DFT results

PBEsol gives L12 NbZn3 a unit cell volume (4 atoms) of 58.32 Å³ and a volume per atom of 14.58 Å³.

PBE0 gives FeTe2O5Br (P21/c) a volume of the conventional unit cell of 1238 Å³ and a number of formula units Z of 8.

r2SCAN gives MgTa3C4 (Pm-3m) a unit cell volume of 88.32 Å³, a number of atoms in the cell of 8 and a volume per atom of 11.04 Å³.

rev-vdW-DF2 predicts that CuSnO2 (P4mm) has a cell volume V of 64.31 Å³ and a number of formula units Z of 1.

HSE06 predicts that Mg2Rh (C2/m) has a conventional cell volume (6 atoms) of 102.3 Å³ and a volume per atom of 17.05 Å³.

r2SCAN gives Cs4KAu5 (P4/mmm) a conventional cell volume of 372.3 Å³, a number of atoms in the cell of 10 and a volume per atom of 37.23 Å³.

HSE06 predicts that Li2SrSnTe4 (I-42m) has a volume of the unit cell (16 atoms) of 513.0 Å³.

LDA predicts that CO2 (Cmce) has a volume of the conventional unit cell (12 atoms) of 148.9 Å³.